Simulation summary

At the MS2 level, vysotskite (palladium monosulfide) in P4$_{2}$/m shows a volume of the unit cell of 276.8 Å³ and a number of formula units Z of 8. At the PBEsol level, Cs$_{2}$LiGaCl$_{6}$ in R$\bar{3}$m shows a unit cell volume (hexagonal axes, 60 atoms) of 1553 Å³. At the r²SCAN level, ZrTi$_{2}$Pd$_{3}$GeSi$_{2}$ in Cm shows a unit cell volume of 316.0 Å³ and a number of atoms in the cell of 18. At the r²SCAN+D4 level, SbAsN$_{6}$ in R3 shows a unit cell volume (hexagonal axes) of 279.4 Å³ and a number of atoms in the cell of 24. At the SCAN level, β-cristobalite aluminium orthophosphate in F$\bar{4}$3m shows a conventional cell volume of 416.1 Å³, a number of atoms in the cell of 24 and a volume per atom of 17.34 Å³. At the PBE level, TiTaGe$_{4}$ in F222 shows a unit cell volume (Z = 4) of 390.9 Å³. According to PBEsol, In$_{2}$Ga$_{2}$PAs$_{3}$ in Fmm2 has a unit cell volume of 787.6 Å³, a number of atoms in the cell of 32 and a volume per atom of 24.61 Å³. At the PBEsol level, rock-salt InN in Fm-3m shows a cell volume V of 99.92 Å³ and a number of formula units Z of 4. According to PBEsol, RbGaCl3 in C2/m has a cell volume of 638.9 Å³ and a number of atoms in the cell of 20. At the PBEsol level, Cd$_{2}$Zn$_{2}$Se$_{3}$Te in C2 shows a unit cell volume of 422.6 Å³ and a number of atoms in the cell of 16. According to PET-OMAD-S (machine-learned potential), NaTaN$_{2}$ in I$\bar{4}$2d has a volume of the conventional unit cell of 249.4 Å³ and a number of formula units Z of 4. At the LAK level, spinel Sn3N4 in Fd-3m shows a unit cell volume (Z = 8) of 760.5 Å³ and a volume per atom of 13.58 Å³. According to MACE-MPA-0 (machine-learned potential), Zn$_{3}$Al$_{3}$Si$_{2}$TaO$_{14}$ in P321 has a unit-cell volume (Z = 1) of 254.7 Å³ and a volume per atom of 11.07 Å³. At the r²SCAN level, TbOs2Si2 in I4/mmm shows a unit-cell volume of 166.9 Å³ and a number of atoms in the cell of 10. According to optB88-vdW, TaMoSiC$_{3}$ in P3m1 has a volume of the unit cell (6 atoms) of 74.97 Å³. According to HSE06, ZrAuIn$_{2}$ in P4/mmm has a unit cell volume of 82.25 Å³ and a number of formula units Z of 1. At the r²SCANh level, TlAsO$_{4}$ (thallic arsenate) in I4$_{1}$/a shows a conventional cell volume (Z = 4) of 277.9 Å³. At the PBE level, Cu$_{6}$S$_{2}$HCl in C2 shows a unit cell volume of 294.5 Å³, a number of formula units Z of 2 and a volume per atom of 14.73 Å³. At the HSE06 level, KAlO$_{2}$ (potassium metaaluminate) in I$\bar{4}$2d shows a volume of the unit cell (16 atoms) of 231.4 Å³. At the r²SCAN+U level, LuVO$_{3}$ perovskite shows a unit-cell volume of 219.0 Å³ and a number of formula units Z of 4. According to HSE06, CsAuF$_{6}$ (cesium hexafluoroaurate(V)) in R$\bar{3}$ has a conventional cell volume (hexagonal axes, 24 atoms) of 465.8 Å³. At the LDA level, Ti2TaPb in P4/mmm shows a unit cell volume of 70.64 Å³ and a number of atoms in the cell of 4. At the r²SCAN level, Zr2PtPdSi2 in Pmn21 shows a conventional cell volume of 196.6 Å³ and a number of atoms in the cell of 12. At the r²SCAN+rVV10 level, RbBiZn$_{2}$Br$_{8}$ in R$\bar{3}$ shows a unit cell volume (hexagonal axes) of 1137 Å³ and a number of formula units Z of 3. At the r²SCAN+D3(BJ) level, Bi2S3 in C2/m shows a volume of the conventional unit cell of 516.2 Å³ and a number of atoms in the cell of 20. According to vdW-DF-cx, KBaBi in F$\bar{4}$3m has a cell volume V of 567.1 Å³ and a number of atoms in the cell of 12. According to r²SCAN, K3BeH5 in I4/mcm has a conventional cell volume of 569.5 Å³, a number of atoms in the cell of 36 and a volume per atom of 15.82 Å³. At the HSE06 level, CsRbK$_{2}$Pt$_{2}$Te$_{4}$ in C2 shows a unit cell volume of 707.2 Å³, a number of formula units Z of 2 and a volume per atom of 35.36 Å³. According to r²SCAN+D3(BJ), In$_{2}$Se$_{2}$S$_{3}$ in C2/m has a unit cell volume (Z = 2) of 351.6 Å³. According to PET-OMat-S (machine-learned potential), Rb$_{2}$Li$_{2}$SSe in P4mm has a volume of the unit cell of 154.0 Å³ and a number of formula units Z of 1. At the PET-MAD-S 1.6 (machine-learned potential) level, CsSrInCl6 in P312 shows a cell volume of 333.4 Å³ and a number of formula units Z of 1. According to SevenNet-l3i5 (machine-learned potential), Mn$_{2}$VS$_{4}$ in C2/m has a unit cell volume (14 atoms) of 240.7 Å³.